First-principles data

crystal  symmetry  system  functional  remark  result
hexalithium disilicate  P-42_1m, No. 113  -  r²SCAN  -  frequency of the highest phonon mode 1073 cm-1; highest zone-centre LO frequency 1073 cm-1; centroid of the phonon DOS 466 cm-1; first-moment Debye temperature 893 K; widest gap in the phonon density of states 144 cm-1; zero-point energy 86.6 meV atom⁻¹
Cu6SnWSe8  F-43m, No. 216  -  r²SCAN  -  ε_∞ (r2SCAN) 9.23
Er6MnTe2  P-62m, No. 189  -  r2SCAN+rVV10  -  bulk modulus B 62 GPa
PbS  Pnma  at 300 K  r2SCAN+rVV10  -  frequency at which the normalised accumulated lattice thermal conductivity reaches 50% 37 cm-1; frequency at which the normalised accumulated lattice thermal conductivity reaches 90% 165 cm-1
Ni2IrPt  R-3m  -  r²SCAN  -  maximum sphere-projected spin moment 0.84 μB
Li2HgSiSe2Te2  Fmm2  -  r²SCAN  without LO-TO splitting  top zone-centre optical mode 403 cm-1
Er3Si5 on Si (111), with segregated W  -  -  r2SCAN with HSE06 band edges  this method failed its lab check; 4f levels left out  n-SBH 0.36 eV; p-SBH 0.76 eV
C18H15N5O  P-1, No. 2  -  r2SCAN + SOC  -  band gap E_g including spin-orbit coupling (r2SCAN) 2.72 eV
hexagonal Zr (10-10)/hexagonal AlN (10-10) interface  -  -  r2SCAN+rVV10  this method failed a lab check: work of separation  ideal work of separation 3.75 J/m²
milotaite (PdSbSe)  -  -  r²SCAN  -  palladium 4d density of states at the Fermi energy per eV per palladium atom 0.42; antimony 5s density of states at the Fermi energy per eV per antimony atom 0.11; antimony 5p density of states at the Fermi energy per eV per antimony atom 0.23; selenium 4p density of states at the Fermi energy per eV per selenium atom 0.44
2H-VS2  P63/mmc  -  LDA  doubtful  relative energy (octahedral 1T polymorph taken as zero) 0.41 meV atom⁻¹
LiHf2N3  P-3m1, No. 164  -  r²SCAN  -  bulk modulus B 148 GPa
Co3In2P4  Pm  -  r2SCAN+rVV10  the magnetic order is undecided  largest atomic magnetic moment 0.33 μB; net magnetization 0.03 T; absolute value of the spin polarization at E_F 18 %; energy gain of the FM state over the most stable alternative spin configuration 0.0 meV per magnetic atom
PtTiO4  Pnma  -  r²SCAN  -  E_form -1.89 eV per atom
ytterbium oxysulfide  P-3m1, No. 164  -  r²SCAN  -  oxygen electric field gradient (V_zz) -1.55 ×10²¹ V/m²; O quadrupolar asymmetry parameter η_Q 0.00; unsigned quadrupole coupling constant (QCC) of O 0.962 MHz; max. NQR freq. (O) 0.289 MHz; sulfur electric field gradient (V_zz) 4.30 ×10²¹ V/m²; S quadrupolar asymmetry parameter η_Q 0.00
TiCrAs  P-62m, No. 189  -  r²SCAN  -  E_form -0.62 eV per atom
Sc4CoCu2Ga  R-3m, No. 166  -  r²SCAN  -  shear modulus G 47.8 GPa; E 122 GPa; transverse contraction ratio 0.27; density ρ 5.29 g/cm^3; bulk modulus (K) 89.6 GPa; universal elastic anisotropy index 0.51
monolayer HfSe2 on Pt(111)  -  -  r2SCAN+rVV10 with HSE06 band edges  this method failed a lab check: a barrier's change between two contacts, against spectra  n-SBH 0.451 eV; p-SBH 0.685 eV
HgIn4Te3  I-42m, No. 121  -  r2SCAN+rVV10  -  E_form -0.22 eV per atom
Tl3Ho2BiTe6  C2/m  -  r2SCAN+rVV10  -  VB1–VB2 splitting 1.03 eV
Sr3SnSe4  P4/mmm, No. 123  -  r2SCAN+rVV10  -  tin electric field gradient (V_zz) 1.21 ×10²¹ V/m²; Sn quadrupolar asymmetry parameter η_Q 0.00
BaSbO2Cl  Cmcm, No. 63  -  LDA  doubtful: it includes the strain energy of another functional's geometry  E_form -2.41 eV per atom
La8Rh2C  C2/m, No. 12  -  r²SCAN  -  minimum lanthanum–carbon bond distance d_min 2.64 Å; minimum lanthanum–rhodium bond distance d_min 2.80 Å
BaSn3S4(01-18) surface  R-3m, No. 166  -  r2SCAN+rVV10  -  surface ionisation energy 3.88 eV
LaGa(PO4)2  P-3, No. 147  -  r2SCAN shifted to the HSE06 gap  -  n(E ⊥ c) at 589 nm 1.71; index of refraction along c at a wavelength of 589 nm 1.72
YAsP4(010) surface  P2_1/m, No. 11  outermost layer YAs, subsurface P, from the bulk band edges  r²SCAN  -  surface electron affinity 4.20 eV
Y2Zn2Te  P-6m2, No. 187  -  r²SCAN  -  CIELAB lightness L* 59; CIELAB a* (+ red, − green) 8; b* value -7; C* (CIELAB color) 10
laihunite (Fe3Si2O8)  -  -  r2SCAN+U  -  magnetization M 0.00 Bohr magnetons per atom
Y3Mg2RhIr2Sn  Amm2, No. 38  -  r²SCAN  -  electronic density of states at the Fermi level N(E_F) 0.59 per eV per atom
La2ScAlO6  C2/m, No. 12  -  WC  -  cell volume per atom 12.0 Å³/atom
Pt(NH3)2(OH)2Cl2  P2_1/m, No. 11  -  r2SCAN+rVV10  -  cell volume per atom 10.3 Å³/atom
La6PtZn5  Cmmm, No. 65  -  r²SCAN  -  optical dielectric constant (real part, 633 nm) -4.3; absorptive part ε_2 of the complex permittivity for 633 nm light 21